r2SCAN+rVV10 with independent particles and HSE06's gap, where absorption reaches 1 per μm predicts that tetragonal Rb2SeBr4 (P4/mmm, #123) (remark: by direct transitions alone, 1.48 eV above the indirect gap) has a photon energy at which absorption reaches 1 per μm of 3.93 eV.
an independent-particle absorption spectrum (r2SCAN, shifted to HSE06's gap) gives Rb4HgAs2 (R-3m) (remark: by direct transitions alone, 0.80 eV above the indirect gap) a photon energy at which absorption reaches 1 per μm of 1.99 eV.
r2SCAN+rVV10 with independent particles and HSE06's gap, where absorption reaches 1 per μm predicts that tetragonal BaCuTeF (P4/nmm, #129) has a photon energy at which absorption reaches 1 per μm of 2.60 eV.
PBEsol with independent particles and HSE06's gap, where absorption reaches 1 per μm gives rhombohedral Ba3Ho4O9 (R32, #155) (gap: HSE06, wavelength: 589, thickness: 500) a photon energy at which absorption reaches 1 per μm of 4.93 eV.
r2SCAN with independent particles and G0W0's gap, where absorption reaches 1 per μm predicts that Ba2AlH7 (C2/c) (gap: G0W0, wavelength: 589, thickness: 500) (remark: by direct transitions alone, 0.15 eV above the indirect gap) has a photon energy at which absorption reaches 1 per μm of 5.21 eV.
r2SCAN with independent particles and r2SCAN's gap, where absorption reaches 1 per μm gives trigonal KGeSiH (P3m1, #156) (remark: by direct transitions alone, 0.05 eV above the indirect gap) a photon energy at which absorption reaches 1 per μm of 1.94 eV.
r2SCAN+rVV10 with independent particles and HSE06's gap, where absorption reaches 1 per μm gives KLu2AuO4 (P-3m1) (gap: HSE06, wavelength: 589, thickness: 500) a photon energy at which absorption reaches 1 per μm of 3.66 eV.
r2SCAN+rVV10 with independent particles and HSE06's gap, where absorption reaches 1 per μm gives cubic ordered LiBr0.75Cl0.25 (Pm-3m, #221) (gap: HSE06, wavelength: 193, thickness: 500) a photon energy at which absorption reaches 1 per μm of 6.65 eV.
an independent-particle absorption spectrum (r2SCAN, shifted to HSE06's gap) predicts that tetragonal Cs2VOF5 (I4mm, #107) has a photon energy at which absorption reaches 1 per μm of 5.88 eV, an electronic permittivity by independent particles of 2.53, a Abbe number of 38.4, a spread of the onset of absorption between polarisations of 0.03 eV and a calculated height of the onset of absorption above the band gap of 0.93 eV.
r2SCAN+rVV10 with independent particles and G0W0's gap, where absorption reaches 1 per μm predicts that InAlO3 (P63/mmc) (remark: by direct transitions alone, 0.43 eV above the indirect gap) has a photon energy at which absorption reaches 1 per μm of 5.25 eV.
an independent-particle absorption spectrum (r2SCAN, shifted to HSE06's gap) gives KNbO2 (P63/mmc) (remark: by direct transitions alone, 0.44 eV above the indirect gap) a photon energy at which absorption reaches 1 per μm of 2.26 eV.
r2SCAN+rVV10 with independent particles and HSE06's gap, where absorption reaches 1 per μm predicts that rhombohedral NbMo2Te5I (R3m, #160) (gap: HSE06, wavelength: 589, thickness: 500) (remark: 0.77 eV above the gap) has a photon energy at which absorption reaches 1 per μm of 1.30 eV.
r2SCAN+rVV10 with independent particles and HSE06's gap, where absorption reaches 1 per μm predicts that monoclinic ordered CsBr2.5Cl0.5 (P21/m, #11) (remark: by direct transitions alone, 0.08 eV above the indirect gap) has a photon energy at which absorption reaches 1 per μm of 3.45 eV.
r2SCAN+rVV10 with independent particles and r2SCAN+rVV10's gap, where absorption reaches 1 per μm gives TlPb2S2Br (C2/m) (gap: own, wavelength: 589, thickness: 500) a photon energy at which absorption reaches 1 per μm of 1.83 eV.
r2SCAN+rVV10 with independent particles and HSE06's gap, where absorption reaches 1 per μm gives orthorhombic NaCaTaS4 (Pnma, #62) a photon energy at which absorption reaches 1 per μm of 3.51 eV.
r2SCAN with independent particles and HSE06's gap, where absorption reaches 1 per μm predicts that orthorhombic tritin tetroxide (Sn3O4) (Aea2, #41) (remark: 0.82 eV above the gap) has a photon energy at which absorption reaches 1 per μm of 3.15 eV.
an independent-particle absorption spectrum (r2SCAN, shifted to HSE06's gap) predicts that orthorhombic antimony selenobromide (SbSeBr) (Pnma, #62) (remark: by direct transitions alone, 0.37 eV above the indirect gap) has a photon energy at which absorption reaches 1 per μm of 2.22 eV.
r2SCAN+rVV10 with independent particles and HSE06's gap, where absorption reaches 1 per μm predicts that rhombohedral SnF3 (R-3, #148) (remark: by direct transitions alone, 0.27 eV above the indirect gap) has a photon energy at which absorption reaches 1 per μm of 4.71 eV.
r2SCAN with independent particles and HSE06's gap, where absorption reaches 1 per μm predicts that cubic strontium hydride (SrH2) (Fm-3m, #225) (gap: HSE06, wavelength: 589, thickness: 500) (remark: by direct transitions alone, 2.26 eV above the indirect gap) has a photon energy at which absorption reaches 1 per μm of 4.05 eV.
r2SCAN+rVV10 with independent particles and r2SCAN+rVV10's gap, where absorption reaches 1 per μm predicts that BiSeI (Pnma) (remark: by direct transitions alone, 0.07 eV above the indirect gap) has a photon energy at which absorption reaches 1 per μm of 1.88 eV.
r2SCAN+rVV10 with independent particles and HSE06's gap, where absorption reaches 1 per μm predicts that trigonal Sn2Sb2Te5 (P-3m1, #164) (gap: HSE06, wavelength: 589, thickness: 500) has a photon energy at which absorption reaches 1 per μm of 0.54 eV.
r2SCAN+rVV10 with independent particles and HSE06's gap, where absorption reaches 1 per μm predicts that orthorhombic BaAl4Te7 (Pmn21, #31) (gap: HSE06, wavelength: 450, thickness: 500) (remark: 0.43 eV above the gap) has a photon energy at which absorption reaches 1 per μm of 2.63 eV.
r2SCAN+rVV10 with independent particles and HSE06's gap, where absorption reaches 1 per μm predicts that tetragonal Rb2TeI2Cl4 (I4/mmm, #139) (remark: by direct transitions alone, 0.55 eV above the indirect gap) has a photon energy at which absorption reaches 1 per μm of 2.66 eV.
r2SCAN+rVV10 with independent particles and r2SCAN+rVV10's gap, where absorption reaches 1 per μm gives Rb2NiCl6 (I4/mmm) (remark: by direct transitions alone, 0.08 eV above the indirect gap) a photon energy at which absorption reaches 1 per μm of 0.40 eV.